{"compound": "In5As4Sb", "space_group": "R3m", "method": "PBEsol", "lowest q = 0 optical phonon frequency ν_opt (minus sign if imaginary) [cm⁻¹]": 26.93}
{"compound": "MgPtO3", "space_group": "Cmcm", "method": "GAM", "lowest q = 0 optical phonon frequency ν_opt (minus sign if imaginary) [cm⁻¹]": 59.29}
{"compound": "Ca2Rh3Ni", "space_group": "R-3m", "system": "uniaxial strain ε = -1% along [1-100]", "method": "PET-OMat-S (machine-learned potential)", "lowest q = 0 optical phonon frequency ν_opt (minus sign if imaginary) [cm⁻¹]": 101.1}
{"compound": "Cu3Co4Ge2", "space_group": "P-3m1", "method": "r2SCAN", "lowest q = 0 optical phonon frequency ν_opt (minus sign if imaginary) [cm⁻¹]": 94.61}
{"compound": "Sn2Pb3Si3", "space_group": "Cmm2", "system": "+1% (001) biaxial strain, out-of-plane dimension fixed", "method": "r2SCAN", "lowest q = 0 optical phonon frequency ν_opt (minus sign if imaginary) [cm⁻¹]": 20.04}
{"compound": "MgLi8", "space_group": "I4/mmm", "method": "PET-OMAD-S (machine-learned potential)", "remark": "doubtful: it relaxed to a cell whose proportions differ from the given one's by over 8%", "lowest q = 0 optical phonon frequency ν_opt (minus sign if imaginary) [cm⁻¹]": 145.1}
{"compound": "Al2TeSe4", "space_group": "I4/m", "system": "(001) in-plane biaxial strain of +1%", "method": "PBEsol", "lowest q = 0 optical phonon frequency ν_opt (minus sign if imaginary) [cm⁻¹]": 91.91, "Tr(κ_L)/3 at 300 K [W/mK]": 4.099, "κ_L perpendicular to c at 300 K [W/mK]": 3.505, "lattice contribution to the c-axis thermal conductivity at 300 K [W/mK]": 5.288, "isotropic average of the lattice thermal conductivity tensor at 300 K in the absence of isotopic disorder [W/mK]": 4.205}
{"compound": "chalcopyrite MgSnP2", "system": "uniaxial strain ε = +3.6% along [110]", "method": "r2SCAN", "lowest q = 0 optical phonon frequency ν_opt (minus sign if imaginary) [cm⁻¹]": 92.37, "average high-frequency dielectric constant": 8.183, "directionally averaged long-wavelength refractive index": 2.861}
{"compound": "MgAg2SnSe4", "space_group": "P-42m", "system": "uniaxial strain ε = +3% along [001]", "method": "PET-MAD-S 1.6 (machine-learned potential)", "lowest q = 0 optical phonon frequency ν_opt (minus sign if imaginary) [cm⁻¹]": 37.81}
{"compound": "GaBr2I", "space_group": "P-1", "system": "at 8 GPa", "method": "BEEF-vdW", "lowest q = 0 optical phonon frequency ν_opt (minus sign if imaginary) [cm⁻¹]": 42.20}
{"compound": "rutile SnO2", "space_group": "P42/mnm", "method": "LDA", "lowest q = 0 optical phonon frequency ν_opt (minus sign if imaginary) [cm⁻¹]": 105.0}
{"compound": "In2AlAsSb2", "space_group": "P3m1", "system": "(0001) in-plane biaxial strain of -1%", "method": "r2SCAN", "lowest q = 0 optical phonon frequency ν_opt (minus sign if imaginary) [cm⁻¹]": 25.42}